HSE06 predicts that Pb5STe4 (R3m) has a calculated band gap of 1.0 eV.
r2SCAN predicts that IrMn3V4 (#47) has a resistivity times mean free path along worst axis of 16.6 ×10⁻¹⁶ Ω m² and a spin polarisation of current of 57 %.
r2SCAN gives W2LuCsO8 (#13) a rms displacement along one axis at 0 K (Cs) of 0.048 Å, a rms displacement along one axis at 0 K (Lu) of 0.030 Å, a rms displacement along one axis at 0 K (W) of 0.029 Å and a rms displacement along one axis at 0 K (O) of 0.058 Å.
HSE06 gives MnFrHP3O10 (#5) a sizes of the largest moments within atomic spheres (Mn) of 3.35 μB.
r2SCAN gives Ag2SrGeSe2S2 (#5) an elastic constant (C11) of 61.7 GPa, an elastic constant (C12) of 40.0 GPa, an elastic constant (C13) of 22.6 GPa, an elastic constant (C22) of 99.3 GPa, an elastic constant (C23) of 34.4 GPa and an elastic constant (C33) of 51.4 GPa.
r2SCAN gives SnPt6Mg (#123) (remark: metallic, and in good metals electrons carry most of the heat) an electronic thermal conductivity by Wiedemann Franz at 300 K of 26 W/(m K), a bulk over shear modulus of 2.81, a longitudinal sound speed of 4.27 km/s, a transverse sound speed of 2.10 km/s, a mean sound speed of 2.36 km/s, a Debye temperature of 280 K and a minimum lattice thermal conductivity of 0.75 W/(m K).
r2SCAN+rVV10 gives cubic antiperovskite Sr3SbN a bulk modulus of 52 GPa.
rVV10 gives HfSeTe (P63mc) (remark: without LO-TO splitting) a top optical phonon of 195 cm-1.